DFT results

When La3Al4Ge2 in C2/m, no. 12 is calculated with DFT (r2SCAN) (remark: doubtful: it includes the strain energy of another functional's geometry), the formation energy is -0.7 eV per atom. When AcV3O9 in C2221 is calculated with DFT (r2SCAN), the formation energy is -2.8 eV per atom. When Ca2MnTcN4 in Pmmn, no. 59 is calculated with DFT (r2SCAN), the formation energy is -0.8 eV per atom. When Cs2Li2CdF6 in C2/m, no. 12 is calculated with DFT (r2SCAN), the formation energy is -2.9 eV per atom. We ran r2SCAN+rVV10 on Rb2CaCdBr6 in P21/c, no. 14 and found that its formation energy is -1.8 eV per atom. We ran DFT-PBEsol on Lu3Zr2N4 in P-3m1 and found that its formation energy is -1.7 eV per atom. When Zr3Nb2Ge3 in P63/mcm is calculated with DFT (r2SCAN), the formation energy is -0.8 eV per atom. When V3GaN in Cmcm, no. 63 is calculated with PET-OMat-S (machine-learned potential), the formation energy is -0.7 eV per atom. When MgPd2In in P4/mmm, no. 123 is calculated with DFT (r2SCAN), the formation energy is -0.7 eV per atom. When Ti4H3F5 in P-43m, no. 215 is calculated with DFT-PBEsol, the formation energy is -1.6 eV per atom. When Ta3Ru5B2 in P4/mbm, no. 127 is calculated with DFT (r2SCAN), the formation energy is -0.6 eV per atom. When FrTlMnF5 in Pmmm is calculated with DFT-PBEsol, the formation energy is -2.4 eV per atom. We ran DFT (r2SCAN) on a random alloy of Zr0.75Mg0.25 in P63/mmc and found that its formation energy is 0.0 eV per atom. We ran r2SCAN+U on Ni7O8 in Fm-3m, no. 225 and found that its formation energy is -1.2 eV per atom. We ran hybrid DFT (HSE06) on La4As2SbBi in P2/m, no. 10 (remark: doubtful: it includes the strain energy of another functional's geometry) and found that its formation energy is -1.6 eV per atom. We ran DFT (r2SCAN) on Li3Mn2HfSe6 in C2/m, no. 12 and found that its formation energy is -1.2 eV per atom. When C6H6BrCuNO4 in P21/c, no. 14 is calculated with r2SCAN+rVV10, the formation energy is -0.4 eV per atom. We ran DFT (r2SCAN) on LiCa2AuN2 in P42/mnm and found that its formation energy is -0.8 eV per atom. When RbLaTa2O7 in P4/mmm is calculated with hybrid DFT (HSE06), the formation energy is -3.0 eV per atom. When Fe6UO12 in R-3, no. 148 is calculated with DFT (r2SCAN), the formation energy is -1.9 eV per atom. When Au6InO8Cl in Fm-3m, no. 225 is calculated with DFT (r2SCAN), the formation energy is -0.4 eV per atom. We ran DFT (r2SCAN) on Sc2Pd3Ga5 in Cmc21 and found that its formation energy is -0.7 eV per atom. When LaSO in Cmce, no. 64 is calculated with DFT-PBEsol, the formation energy is -2.7 eV per atom. We ran r2SCAN+U on MgVSiO4 in Imma and found that its formation energy is -2.9 eV per atom.